{"formula": "orthorhombic ordered Sn0.3Ge0.4Si0.3", "sg": "Imm2", "case": "ε_biax = -0.75% in the (001) plane", "xc": "r2SCAN", "energy difference ΔE with respect to the unstrained lattice [meV/atom]": 1.184, "⟨σ∥⟩ (tension positive) [GPa]": -0.919}
{"formula": "tetragonal Bi2MgO6", "sg": "P42/mnm", "case": "uniaxial strain ∥ [110]: +3%", "xc": "SevenNet-l3i5 (machine-learned potential)", "energy difference ΔE with respect to the unstrained lattice [meV/atom]": 7.145, "uniaxial normal stress (compression negative) [GPa]": 5.529}
{"formula": "delafossite CuYO2", "sg": "R-3m", "case": "under +4.5% shear between [11-20] and [1-100]", "xc": "LDA", "energy difference ΔE with respect to the unstrained lattice [meV/atom]": 5.804, "τ_shear [GPa]": 2.769}
{"formula": "tetragonal LaCaBa10", "sg": "I4/mmm", "case": "ε_biax = +2% in the (100) plane", "xc": "MACE-MPA-0 (machine-learned potential)", "energy difference ΔE with respect to the unstrained lattice [meV/atom]": 3.413, "⟨σ∥⟩ (tension positive) [GPa]": 0.464}
{"formula": "orthorhombic ordered Ga0.5Al0.5P0.25As0.75", "sg": "Fmm2", "case": "(001) plane strained biaxially by +1.5%, remaining dimensions unchanged", "xc": "OFR2", "energy difference ΔE with respect to the unstrained lattice [meV/atom]": 4.672, "⟨σ∥⟩ (tension positive) [GPa]": 2.437}
{"formula": "ScTaO4", "sg": "I-4m2", "case": "-1.5% uniaxial strain along [001]", "xc": "r2SCAN", "energy difference ΔE with respect to the unstrained lattice [meV/atom]": 1.423, "uniaxial normal stress (compression negative) [GPa]": -2.079}
{"formula": "tetragonal ZnSr3", "sg": "P4/mmm", "case": "ε_biax = +2% in the (001) plane", "xc": "PET-MAD-S 1.6 (machine-learned potential)", "energy difference ΔE with respect to the unstrained lattice [meV/atom]": 3.370, "⟨σ∥⟩ (tension positive) [GPa]": 0.615}
{"formula": "tetragonal CoCeGeH", "sg": "P4/nmm", "case": "ε_biax = -0.8% in the (110) plane", "xc": "PBEsol", "energy difference ΔE with respect to the unstrained lattice [meV/atom]": 1.426, "⟨σ∥⟩ (tension positive) [GPa]": -1.753}
{"formula": "rhombohedral ordered CdS0.2Se0.2Te0.6", "sg": "R3m", "case": "uniaxial strain ∥ [0001]: -1.6%", "xc": "PBEsol", "energy difference ΔE with respect to the unstrained lattice [meV/atom]": 1.364, "uniaxial normal stress (compression negative) [GPa]": -0.876}
{"formula": "zinc-blende cadmium selenide", "case": "ε_biax = -1.5% in the (111) plane", "xc": "SevenNet-0 (machine-learned potential)", "energy difference ΔE with respect to the unstrained lattice [meV/atom]": 3.007, "⟨σ∥⟩ (tension positive) [GPa]": -1.086}
{"formula": "delta-AuSn", "sg": "P63/mmc", "case": "+2.4% biaxial strain in the (0001) plane", "xc": "PET-OMat-S (machine-learned potential)", "energy difference ΔE with respect to the unstrained lattice [meV/atom]": 8.473, "⟨σ∥⟩ (tension positive) [GPa]": 2.391}
{"formula": "triclinic ordered Mg0.5Zn0.5SiSb1.5P0.5", "sg": "P1", "case": "uniaxial strain ∥ [001]: +1.6%", "xc": "r2SCAN", "energy difference ΔE with respect to the unstrained lattice [meV/atom]": 1.784, "uniaxial normal stress (compression negative) [GPa]": 1.363}